First-principles data

Q: What does MACE-MPA-0 (machine-learned potential) give for trigonal InAlP2 [P3m1]?
A: The unit cell volume (12 atoms) is 263.1 Å³.

Q: What does PET-OMat-S (machine-learned potential) give for rhombohedral CoAg [R-3m]?
A: The unit cell volume (hexagonal axes) is 87.00 Å³, the number of atoms in the cell is 6 and the volume per atom is 14.50 Å³.

Q: What does EAM (force field) give for AlW7 [P2/m]?
A: The unit cell volume (8 atoms) is 129.4 Å³.

Q: What does LDA give for trigonal Bi2Cd2Se5 [P-3m1]?
A: The unit cell volume (Z = 1) is 222.8 Å³ and the volume per atom is 24.76 Å³.